Calculated properties

Compound  Space group  Method  Magnetic moment per formula unit [μB]
AuO2F6  P-1, #2  r²SCAN+D3(BJ)-ATM  1.00